Computed values

| compound | symmetry | functional | result |
|---|---|---|---|
| FeVO<sub>4</sub> | P-1, No. 2 | r2SCAN+U+rVV10 | electron mass (along [10−1]) 3.6 m_e; electron mass (at 13° from [101]) 18 m_e; electron mass (at 7° from the normal to the ac plane) 31 m_e |
| Tl3OsBr2Cl6 | C2/m | r2SCAN+rVV10 | electron mass (along b) 2.1 m_e; electron mass (at 4° from the normal to the bc plane) 5.4 m_e; electron mass (at 4° from c) 10 m_e |
| TiCs₂I₂Cl₄ | I4/mmm | r2SCAN+rVV10 | electron mass (in the ab plane) 4.2 m_e; electron mass (along c) 2.3 m_e |
| Cs<sub>2</sub>SnAs<sub>2</sub>S<sub>6</sub> | P-3m1, No. 164 | r2SCAN+rVV10 | electron mass (in the ab plane) 0.17 m_e; electron mass (along c) 5.1 m_e |
| Hf(SeO3)2 | P21/c | r2SCAN | electron mass (along b) 0.78 m_e; electron mass (normal to the bc plane) 0.89 m_e; electron mass (along c) 2.5 m_e |
| PbTiO<sub>3</sub> | P2<sub>1</sub>/m, No. 11 | r2SCAN+rVV10 | electron mass (along b) 1.1 m_e; electron mass (along a) 1.4 m_e; electron mass (normal to the ab plane) 20 m_e |
| C16H13F6N5O | P1 | r2SCAN+rVV10 | electron mass (at 15° from b) 1.6 m_e; electron mass (at 15° from the normal to the bc plane) 2.2 m_e |
| Cu6Hg3As4S12 | R3 | r2SCAN | electron mass (in the ab plane) 0.17 m_e; electron mass (along c) 0.18 m_e |